(10-10)-oriented LaAcO2Te surface (P3m1) by r²SCAN+rVV10 -> surface energy 0.9 J/m²
Pb2OClF (Cmme) by r2SCAN -> static dielectric constant 24
LuAsO4 (I41/a) by HSE06+BSE (remark: doubtful) -> binding energy of the lowest direct exciton 0.631 eV, energy of the lowest bright exciton 5.229 eV, refractive index at 589 nm with excitons 1.968
Na3Sc2InSe6 (C2/m) by r2SCAN -> hole mass (along b) 0.64 m_e, hole mass (along a) 0.64 m_e, hole mass (normal to the ab plane) 5.1 m_e
TiRhPdZn (F-43m) by r2SCAN -> wavelength (dip in reflectance) 530 nm, reflectance (dip in reflectance) 45 %
LuVO4(100)/CsAgO(110) heterojunction by r²SCAN+rVV10 with HSE06 band edges -> valence offset (film less substrate) -3.22 eV, conduction offset (film less substrate) -1.53 eV
Cs3PtGa2Sb3 (P-62m) by HSE06+D3 -> calculated band gap 0.0 eV
ZrSe3(001) on top of AlInP2(001) [zincblende (100)] by r²SCAN+rVV10 -> work of separation 0.31 J/m², shortest distance across 2.70 Å, interface dipole 0.26 eV
Cs8P2S (Immm) by HSE06 -> calculated band gap 1.1 eV
CaGeO3 wollastonite (P-1), (01-1) surface, ending in O over O and O by r2SCAN -> outer atoms move out from slab middle (O) 0.15 Å
Sr2Rh4ZnAs3 (P-4m2) by r2SCAN -> field gradient Vzz (Sr) 0.75 ×10²¹ V/m², field gradient's asymmetry (Sr) 0.60, quadrupole coupling size (Sr) 5.50 MHz, highest NQR line (Sr) 0.890 MHz, field gradient Vzz (Zn) 1.49 ×10²¹ V/m², field gradient's asymmetry (Zn) 0.00
amorphous Zn0.2Sn0.2O0.6, carbon-for-oxygen substitution (CO), mean across sites by HSE06 (remark: this method failed its lab check; a learned potential made the glass) -> effective correlation energy U (charge -1) -0.32 eV
Mg2Pt3Zn (P-3m1) by r2SCAN -> states at Fermi level with spin-orbit coupling 0.54 per eV per atom, cohesive energy with spin-orbit coupling 4.13 eV/atom
CaAu2Ga2 (I4/mmm) by r2SCAN -> wavelength (dip in reflectance) 390 nm, reflectance (dip in reflectance) 41 %
BaTi5O11 (P21/c), barium self-interstitial (Ba_i) by r²SCAN with HSE06 band edges -> zero phonon line (hole capture at charge +1) 3.77 eV, relaxation energy (hole capture at charge +1) 0.75 eV, mean phonon energy (hole capture at charge +1) 79 meV, lower bound on the Huang Rhys factor (hole capture at charge +1) 9.5, classical barrier to nonradiative capture (hole capture at charge +1) 3.02 eV, emission peak if radiative (hole capture at charge +1) 3.01 eV
Cs3ZnH5 (I4/mcm), mobile holes (h⁺) by r²SCAN+SOC -> Seebeck coefficient at 600 K (doping 1e+18 per cm³) 560 μV/K, Seebeck coefficient at 600 K (doping 1e+19 per cm³) 363 μV/K, Seebeck coefficient at 600 K (doping 1e+20 per cm³) 179 μV/K, Seebeck coefficient at 600 K (doping 1e+21 per cm³) 60 μV/K
NaErS2 (R-3m), at 300 K by r2SCAN -> lattice thermal conductivity 4.4 W/(m K), isotopically pure lattice thermal conductivity 4.4 W/(m K), lattice thermal conductivity in 100 nm grains 3.2 W/(m K), lattice thermal diffusivity 2.5 mm²/s, isochoric heat capacity 1.75 MJ/(m³ K), heat capacity weighted anharmonic linewidth percent of frequency 1.9
Ti3Rh2Ga3 (P-62m) by r2SCAN -> permittivity at 633 nm (ε1) -4.2, permittivity at 633 nm (ε2) 25
LuNiGe2 (Cmcm) by r2SCAN -> electrons per atom (filled shells, Lu 5d) 2.2, band centre from the Fermi level (filled shells, Lu 5d) -3.30 eV, electrons per atom (filled shells, Lu 4f) 14, band centre from the Fermi level (filled shells, Lu 4f) -5.48 eV, electrons per atom (filled shells, Ni 3d) 8.9, band centre from the Fermi level (filled shells, Ni 3d) -2.51 eV
Li4AlCr3O8 (P-1) by r²SCAN+U shifted to the HSE06 gap -> onset of direct absorption at 1 per μm 5.26 eV, calculated onset above band gap 0.11 eV, onset of direct absorption at 10 per μm 5.58 eV, direct absorption at 589 nm 0.00 per μm, efficiency of an ideal solar cell 0.5 μm thick by direct absorption 0.0 %
amorphous Al2HfO5, Al-site Bi, site-mean value, εF = 0 at VBM, reference phases: bismuth (rhombohedral), aluminum (fcc) by r2SCAN (remark: the same calculation in HSE06 failed its lab check; a learned potential made the glass) -> formation energy (charge +2) 4.87 eV, formation energy (charge +1) 5.74 eV, formation energy (charge 0) 6.59 eV, formation energy (charge -1) 10.28 eV
Nd2NCl2F (Ibam) by r2SCAN (remark: 4f levels left out) -> calculated band gap 2.9 eV
Nb2SiC (P63/mmc) by MACE-MPA-0 (machine-learned potential) -> volume 14 Å³ per atom
Co2Ir4GaAl (P4/mmm) by LDA (remark: without LO-TO splitting) -> highest zone-center phonon 349 cm⁻¹
Zr3Zn5 (Cmcm) by r2SCAN -> unscreened plasma energy of free electrons 2.96 eV, least unscreened plasma energy over polarisations 2.78 eV, lowest plasmon 14.86 eV, plasmonic quality −ε1/ε2 at 633 nm 0.27, sunlight absorbed by an opaque piece 43 %, daylight through a 10 nm film 33 %
RuW3Ni2Ag2Al8 (Fmmm) by HSE06 -> formation energy -0.2 eV per atom
UTiF6 (Immm) by r²SCAN+U shifted to the HSE06 gap -> refractive index at long wavelengths 1.62, electronic permittivity 2.61, birefringence at long wavelengths 0.063, birefringence at 589 nm 0.876, onset of direct absorption at 1 per μm 1.65 eV, calculated onset above band gap 0.03 eV
Hg2MoO4 (Pc) by HSE06 -> calculated band gap 2.9 eV
V4NbGe4 (I4/m) by PET-OMat-S (machine-learned potential) -> volume 16 Å³ per atom
Na2GaRhO4 (P2/m) by r²SCAN shifted to the HSE06 gap -> refractive index at long wavelengths 2.02, electronic permittivity 4.09, refractive index at 589 nm 2.07, birefringence at long wavelengths 0.185, birefringence at 589 nm 0.211, Abbe number 26
GaOCl (Pmmn) by r²SCAN+rVV10 -> mean Bader basin volume (Ga) 7.8 Å³, mean Bader basin volume (O) 12.0 Å³, mean Bader basin volume (Cl) 27.8 Å³
(0001)-oriented Sc5Bi3S surface (P63/mcm), outermost layer half a layer of Sc2S, subsurface Sc3Bi3 by r2SCAN -> surface energy 0.8 J/m²